First-principles data

| formula | space group | system | functional | result |
|---|---|---|---|---|
| Ba₂IrAu₃Sn₄ | P4̄m2, No. 115 | - | r2SCAN | L* 78; redness (a*) 3; CIELAB b* (+ yellow, − blue) 8; C* (CIELAB color) 8 |
| Co₂HfSiGe | P4/mmm, No. 123 | 2 + 2 superlattice | r2SCAN | E_form -0.53 eV/atom |
| Ta₃MnRu₄ | Pmmm, No. 47 | - | r2SCAN | shortest Ta–Ru distance 2.63 Å; shortest Mn–Ru distance 2.71 Å |
| Co₂FeGa | Fm3̄m, No. 225 | - | r2SCAN | first moment of the normalized cobalt partial phonon density of states 222 1/cm; first moment of the normalized iron partial phonon density of states 228 1/cm; first moment of the normalized gallium partial phonon density of states 198 1/cm |